Simulation summary

Ta4GeB (P4/nbm) | r2SCAN | cell volume: 181.9 Å³ | number of formula units Z: 2 | volume per atom: 15.16 Å³
3C-carborundum (No. 216) | r2SCAN | volume of the conventional unit cell (Z = 4): 82.61 Å³
Nb₅Mo (No. 65) | LDA | volume of the conventional unit cell (12 atoms): 200.4 Å³ | volume per atom: 16.70 Å³
BaEr₂CoO₅ (No. 71) | rigid-ion Morse (force field) | unit cell volume: 248.0 Å³ | number of formula units Z: 2
Na2ScSbS4 (P2/m) | r2SCAN | cell volume (Z = 1): 171.8 Å³
Be₂Ge₂P₃Sb (No. 5) | r²SCAN+rVV10 | cell volume: 306.4 Å³ | number of atoms in the cell: 16
Pd₂In₃ (No. 164) | PET-OMat-S (machine-learned potential) | volume of the conventional unit cell (5 atoms): 104.1 Å³
TiFe₂Al (No. 123) | PBEsol | cell volume V: 47.87 Å³ | number of atoms in the cell: 4
CdPb₃SSeTe₂ (No. 8) | LDA | unit cell volume (Z = 2): 464.4 Å³
bismuth tellurium iodide (No. 12) | r²SCAN+D3(BJ) | unit cell volume: 450.5 Å³ | number of formula units Z: 4
PtW2Te3Se3 (R3) | rev-vdW-DF2 | conventional cell volume (hexagonal axes, Z = 3): 646.1 Å³
zinc-blende AlAs (F-43m) | LDA | cell volume: 181.1 Å³ | number of atoms in the cell: 8
In4Ga2AlAs7 (C2) | r2SCAN | cell volume (28 atoms): 724.3 Å³
Rb6HgF12 (R-3) | r2SCAN | volume of the unit cell (hexagonal axes, Z = 3): 1267 Å³
InGaAlP₃ (No. 156) | rSCAN | volume of the conventional unit cell: 264.4 Å³ | number of formula units Z: 2
Ti₂GeSi (No. 26) | r2SCAN | cell volume V: 122.6 Å³ | number of atoms in the cell: 8
TaMnRhGa (No. 216) | r2SCAN | conventional cell volume (Z = 4): 222.1 Å³
C13H18BrNO (P21) | r²SCAN+rVV10 | volume of the unit cell: 609.3 Å³ | number of atoms in the cell: 68 | volume per atom: 8.960 Å³
PdRhTe₂ (No. 164) | BEEF-vdW | volume of the conventional unit cell: 87.20 Å³ | number of atoms in the cell: 4 | volume per atom: 21.80 Å³
LaZnAuAg (No. 160) | LDA | unit cell volume (hexagonal axes): 251.0 Å³ | number of atoms in the cell: 12
KScO₂ (No. 166) | MACE-MPA-0 (machine-learned potential) | volume of the conventional unit cell (hexagonal axes): 169.8 Å³ | number of atoms in the cell: 12
AuAlTeSe (No. 99) | TPSS | unit cell volume: 179.5 Å³ | number of atoms in the cell: 8
CaZn₅Se₂Te₄ (No. 156) | r2SCAN | volume of the conventional unit cell: 343.3 Å³ | number of formula units Z: 1
ZrTi₃ (No. 221) | PBEsol | cell volume: 71.95 Å³ | number of atoms in the cell: 4